Simulation summary

- MnNi4Al3 (space group R-3m): r2SCAN, Reuss's bound at 300 K bulk modulus in the Reuss approximation at room temperature from the r2SCAN meta-GGA 161.4 GPa
- SrNb2O6 (space group P21/c): r2SCAN, Reuss's bound at 300 K bulk modulus in the Reuss approximation at room temperature from the r2SCAN meta-GGA 117.3 GPa
- Sc2Hf2N3 (space group C2/m): r2SCAN, Reuss's bound at 300 K bulk modulus in the Reuss approximation at room temperature from the r2SCAN meta-GGA 182.7 GPa